First-principles data

## CdBeO2 (I-42d)
r²SCAN results
refractive indices for light polarised (across c): 2.067
refractive indices for light polarised (along c): 2.048